Simulation summary

Formula	Symmetry	Method	Remark	Result
SnGeSe₂	#166	GGA-PBE	-	volume of the conventional unit cell (hexagonal axes) 302.2 Å³; number of formula units Z 3; volume per atom 25.18 Å³
LaMnO3	C2/m	r²SCAN	not the ground state	unit cell volume 242.8 Å³; number of atoms in the cell 20
BaPdAs	P-6m2	r²SCAN	-	unit cell volume 78.65 Å³; number of formula units Z 1; volume per atom 26.22 Å³
L12 Ag₃Mg	-	TPSS	-	volume of the conventional unit cell 69.83 Å³; number of formula units Z 1
PtPdSe4	P2/m	PET-MAD-S 1.6 (machine-learned potential)	doubtful: it relaxed to a cell whose proportions differ from the given one's by over 8%	volume of the conventional unit cell (Z = 1) 130.4 Å³
rhombohedral Al₄C₃	-	r2SCAN+D4	-	cell volume (hexagonal axes) 238.8 Å³; number of atoms in the cell 21
Rh₃Ti₂Ca	#123	r²SCAN	-	unit cell volume (6 atoms) 99.30 Å³
AlAuCaLi	#216	SevenNet-l3i5 (machine-learned potential)	-	unit cell volume 303.8 Å³; number of formula units Z 4